| compound | space group | theory | remark | result |
|---|---|---|---|---|
| iron(III) tantalate (FeTaO4) | No. 14 | r2SCAN meta-GGA | not the ground state | unit cell volume 134.5 Å³; number of formula units Z 2 |
| magnesium indium oxide (MgIn2O4) | No. 63 | MACE-MPA-0 (machine-learned potential) | - | unit cell volume 336.5 Å³; number of formula units Z 4; volume per atom 12.02 Å³ |
| CsSbSe2 | No. 160 | r2SCAN meta-GGA | - | unit cell volume (hexagonal axes) 395.1 Å³; number of formula units Z 3 |
| Zr5TiN2 | No. 187 | r2SCAN meta-GGA | - | unit cell volume 140.1 Å³; number of formula units Z 1 |
| β-tin nitride | - | MACE-MPA-0 (machine-learned potential) | - | unit cell volume (14 atoms) 239.0 Å³ |
| face-centered cubic lithium metal | - | DFT (PBE) | - | unit cell volume (4 atoms) 80.92 Å³ |
| SrIrZn2 | No. 160 | r2SCAN meta-GGA | - | unit cell volume (hexagonal axes, Z = 3) 265.5 Å³; volume per atom 22.12 Å³ |
| Zr2VRu3Si3 | No. 38 | DFT (PBEsol) | - | unit cell volume 267.3 Å³; number of atoms in the cell 18; volume per atom 14.85 Å³ |
| TiMoP2 | No. 44 | DFT (PBE) | - | unit cell volume 118.4 Å³; number of atoms in the cell 8 |
| Ti5Nb | No. 8 | MACE-MPA-0 (machine-learned potential) | - | unit cell volume (Z = 2) 209.1 Å³ |
| AgGeSeF | P4/nmm | PET-MAD-S 1.6 (machine-learned potential) | - | unit cell volume (8 atoms) 140.8 Å³ |
| YAgGe | No. 189 | r2SCAN meta-GGA | - | unit cell volume (9 atoms) 185.8 Å³ |